Computed values

| crystal | symmetry | case | method | longest distance from Ga to its first shell of neighbours [Å] | strain normal to the (001) plane [%] |
|---|---|---|---|---|---|
| ordered Ga0.25Al0.75N | Amm2 | (001) plane strained biaxially by -0.5% | r2SCAN meta-GGA | 1.946 | 0.531 |